## monoclinic CrHgPoO6 (space group No. 15)
r²SCAN results
cell volume: 532.1 Å³
number of atoms in the cell: 36
volume per atom: 14.78 Å³

## Li5TiP3 (space group C2/m)
r2SCAN+rVV10 results
volume of the conventional unit cell: 609.1 Å³
number of atoms in the cell: 36

## tetragonal Co2Ru4NbTa (space group No. 139)
SevenNet-0 (machine-learned potential) results
unit cell volume: 223.9 Å³
number of formula units Z: 2

## tetragonal Rb4SCl2 (space group No. 141)
r2SCAN+rVV10 results
unit-cell volume: 1028 Å³
number of atoms in the cell: 28